crystal  space group  functional  result
LaRh3Pt2  P6/mmm  DFT (r2SCAN)  La 5d contribution to N(E$_F$) in states per eV per La atom 0.20; La 4f contribution to N(E$_F$) in states per eV per La atom 0.057; Rh 4d contribution to N(E$_F$) in states per eV per Rh atom 0.95; Pt 5d contribution to N(E$_F$) in states per eV per Pt atom 0.43
tetragonal Sr$_2$RhAu$_3$Sn$_4$  P$\bar{4}$m2  DFT (r2SCAN)  Sr 4d contribution to N(E$_F$) in states per eV per Sr atom 0.44; Rh 4d contribution to N(E$_F$) in states per eV per Rh atom 0.94; Au 5d contribution to N(E$_F$) in states per eV per Au atom 0.12; Sn 5s contribution to N(E$_F$) in states per eV per Sn atom 0.085; Sn 5p contribution to N(E$_F$) in states per eV per Sn atom 0.50
monoclinic YPt$_8$Sb$_2$  C2/m  DFT (r2SCAN)  Y 4d contribution to N(E$_F$) in states per eV per Y atom 0.19; Pt 5d contribution to N(E$_F$) in states per eV per Pt atom 0.47; Sb 5s contribution to N(E$_F$) in states per eV per Sb atom 0.063; Sb 5p contribution to N(E$_F$) in states per eV per Sb atom 0.28
Yb2Pd2In  P4/mbm  DFT (r2SCAN)  Yb 5d contribution to N(E$_F$) in states per eV per Yb atom 0.30; Yb 4f contribution to N(E$_F$) in states per eV per Yb atom 1.23; Pd 4d contribution to N(E$_F$) in states per eV per Pd atom 0.16; In 5s contribution to N(E$_F$) in states per eV per In atom 0.035; In 5p contribution to N(E$_F$) in states per eV per In atom 0.41
tetragonal ZrNiGa$_2$  I4mm  DFT (r2SCAN)  Zr 4d contribution to N(E$_F$) in states per eV per Zr atom 0.73; Ni 3d contribution to N(E$_F$) in states per eV per Ni atom 0.36; Ga 4s contribution to N(E$_F$) in states per eV per Ga atom 0.020; Ga 4p contribution to N(E$_F$) in states per eV per Ga atom 0.14
tetragonal Ca$_2$Ni$_4$As$_3$P  P$\bar{4}$m2  DFT (r2SCAN)  Ca 3d contribution to N(E$_F$) in states per eV per Ca atom 0.28; Ni 3d contribution to N(E$_F$) in states per eV per Ni atom 0.77; As 4s contribution to N(E$_F$) in states per eV per As atom 0.056; As 4p contribution to N(E$_F$) in states per eV per As atom 0.44; P 3p contribution to N(E$_F$) in states per eV per P atom 0.33
tetragonal PtCu$_6$Au  P4/mmm  DFT (r2SCAN)  Pt 5d contribution to N(E$_F$) in states per eV per Pt atom 0.19; Cu 3d contribution to N(E$_F$) in states per eV per Cu atom 0.089; Au 5d contribution to N(E$_F$) in states per eV per Au atom 0.048
hexagonal La$_2$IrPdP$_2$  P$\bar{6}$m2  DFT (r2SCAN)  La 5d contribution to N(E$_F$) in states per eV per La atom 0.25; La 4f contribution to N(E$_F$) in states per eV per La atom 0.057; Ir 5d contribution to N(E$_F$) in states per eV per Ir atom 0.57; Pd 4d contribution to N(E$_F$) in states per eV per Pd atom 0.18; P 3p contribution to N(E$_F$) in states per eV per P atom 0.29
orthorhombic Ca$_2$YAg$_3$  Cmmm  DFT (r2SCAN)  Ca 3d contribution to N(E$_F$) in states per eV per Ca atom 0.55; Y 4d contribution to N(E$_F$) in states per eV per Y atom 1.14; Ag 4d contribution to N(E$_F$) in states per eV per Ag atom 0.041
Sr2Ni3PtSn4  P-4m2  DFT (r2SCAN)  Sr 4d contribution to N(E$_F$) in states per eV per Sr atom 0.42; Ni 3d contribution to N(E$_F$) in states per eV per Ni atom 0.56; Pt 5d contribution to N(E$_F$) in states per eV per Pt atom 0.35; Sn 5s contribution to N(E$_F$) in states per eV per Sn atom 0.037; Sn 5p contribution to N(E$_F$) in states per eV per Sn atom 0.44
cubic SrCu$_4$Sn$_{12}$  Im$\bar{3}$  DFT (r2SCAN)  Sr 4d contribution to N(E$_F$) in states per eV per Sr atom 0.22; Cu 3d contribution to N(E$_F$) in states per eV per Cu atom 0.076; Sn 5s contribution to N(E$_F$) in states per eV per Sn atom 0.066; Sn 5p contribution to N(E$_F$) in states per eV per Sn atom 0.43
Fe2CoGaC  C2/m  DFT (r2SCAN)  Fe 3d contribution to N(E$_F$) in states per eV per Fe atom 0.55; Co 3d contribution to N(E$_F$) in states per eV per Co atom 1.04; Ga 4s contribution to N(E$_F$) in states per eV per Ga atom 0.022; Ga 4p contribution to N(E$_F$) in states per eV per Ga atom 0.13; C 2p contribution to N(E$_F$) in states per eV per C atom 0.11